{"formula": "LuSe₅", "sg": "Cmcm", "xc": "rev-vdW-DF2", "unit cell volume [Å³]": 639.5, "number of atoms in the cell": 24, "volume per atom [Å³]": 26.65}
{"formula": "MgCu2SiS2Se2", "sg": "Fmm2", "xc": "HSE", "unit-cell volume (32 atoms) [Å³]": 653.2, "volume per atom [Å³]": 20.41}
{"formula": "La₂Pd₃ZnSb₄", "sg": "P4̄m2", "xc": "r²SCAN", "volume of the conventional unit cell (10 atoms) [Å³]": 231.7, "volume per atom [Å³]": 23.17}
{"formula": "Cu2MgI4", "sg": "P-3m1", "xc": "r2SCAN+rVV10", "conventional cell volume [Å³]": 207.2, "number of formula units Z": 1}
{"formula": "Sc₈ZrN₆", "sg": "R3̄", "xc": "HSE12s", "unit-cell volume (hexagonal axes, 45 atoms) [Å³]": 632.6, "volume per atom [Å³]": 14.06}
{"formula": "MgZn₄Te₅", "sg": "P3m1", "xc": "r2SCAN+rVV10", "volume of the conventional unit cell [Å³]": 585.0, "number of formula units Z": 2}
{"formula": "Sr₂Ca₂Bi₂O", "sg": "I4/mmm", "xc": "r²SCAN", "cell volume V [Å³]": 402.2, "number of formula units Z": 2}
{"formula": "KPSe₂S", "sg": "Immm", "xc": "r2SCAN+rVV10", "cell volume V (20 atoms) [Å³]": 553.0, "volume per atom [Å³]": 27.65}
{"formula": "TiAlO₃", "sg": "R3c", "xc": "GGA-PBEsol", "unit-cell volume (hexagonal axes, Z = 6) [Å³]": 283.0}
{"formula": "AuP10", "sg": "P-1", "xc": "r2SCAN+rVV10", "volume of the conventional unit cell (Z = 4) [Å³]": 938.5}
{"formula": "HfCdGa₂", "sg": "C2/m", "xc": "r2SCAN+D3(BJ)-ATM", "unit cell volume [Å³]": 141.7, "number of formula units Z": 2}
{"formula": "TiMoCo", "sg": "Ima2", "xc": "r²SCAN", "unit-cell volume (12 atoms) [Å³]": 167.8}
{"formula": "GeSi₇C₈", "sg": "R3m", "xc": "GGA-PBEsol", "unit-cell volume (hexagonal axes) [Å³]": 505.9, "number of formula units Z": 3}
{"formula": "RbUS₃", "sg": "Pm3̄m", "xc": "r2SCAN+rVV10", "unit cell volume [Å³]": 139.4, "number of atoms in the cell": 5}
{"formula": "ordered In₀.₇₅Ga₀.₂₅Se", "sg": "P3m1", "xc": "PET-OMat-S+D3(BJ) (machine-learned potential)", "volume of the unit cell [Å³]": 225.6, "number of atoms in the cell": 8}
{"formula": "Tb₃Cu₄Si₄", "sg": "Immm", "xc": "r²SCAN", "unit-cell volume [Å³]": 369.4, "number of atoms in the cell": 22}
{"formula": "P₃N₃Br₆", "sg": "Cm", "xc": "r2SCAN+D4", "cell volume V (24 atoms) [Å³]": 651.1}
{"formula": "MgIrRhAl", "sg": "F-43m", "xc": "r²SCAN", "unit cell volume [Å³]": 221.4, "number of formula units Z": 4}
{"formula": "InH₂F", "sg": "P4/mmm", "xc": "GGA-PBEsol", "volume of the unit cell [Å³]": 60.95, "number of atoms in the cell": 4}
{"formula": "SiGeN₂O", "sg": "P2₁", "xc": "GGA-PBEsol", "unit-cell volume (Z = 2) [Å³]": 129.0}
{"formula": "3R-Nb₂CS₂", "xc": "PBE+D3(BJ)", "volume of the unit cell (hexagonal axes, 15 atoms) [Å³]": 228.7, "volume per atom [Å³]": 15.24}
{"formula": "ScTe", "sg": "Fm-3m", "xc": "PET-MAD-S 1.6 (machine-learned potential)", "cell volume (Z = 4) [Å³]": 203.2, "volume per atom [Å³]": 25.40}
{"formula": "Zr₄CN₃", "sg": "R3̄m", "xc": "HSE", "unit cell volume (hexagonal axes) [Å³]": 291.3, "number of atoms in the cell": 24, "volume per atom [Å³]": 12.14}
{"formula": "L10 MnPd", "sg": "P4/mmm", "xc": "rSCAN", "volume of the conventional unit cell [Å³]": 29.69, "number of formula units Z": 1}
{"formula": "SrAg₃GaSe₄", "sg": "C2/c", "xc": "r²SCAN", "cell volume V (36 atoms) [Å³]": 850.0}
{"formula": "ZnAl₂", "sg": "P3̄m1", "xc": "r²SCAN", "conventional cell volume [Å³]": 46.56, "number of formula units Z": 1}
{"formula": "TlBrF", "sg": "Pm", "xc": "HSE06+D3", "cell volume V [Å³]": 153.1, "number of atoms in the cell": 6}
{"formula": "ZrTa3C4", "sg": "Pm-3m", "xc": "PET-OMAD-S (machine-learned potential)", "volume of the unit cell (8 atoms) [Å³]": 90.33, "volume per atom [Å³]": 11.29}
{"formula": "AlInSSe2", "sg": "Cc", "xc": "GGA-PBEsol", "volume of the unit cell [Å³]": 512.1, "number of atoms in the cell": 20}
{"formula": "BaPd2P2", "sg": "I4/mmm", "xc": "r2SCAN+rVV10", "unit-cell volume (10 atoms) [Å³]": 207.0, "volume per atom [Å³]": 20.70}
{"formula": "Ba₃V₄O₁₃", "sg": "C2/c", "xc": "HSE", "unit-cell volume (80 atoms) [Å³]": 1371}
{"formula": "ZnGeN₂ (zinc germanium nitride)", "sg": "Pca2₁", "xc": "r²SCAN", "unit cell volume (32 atoms) [Å³]": 364.5}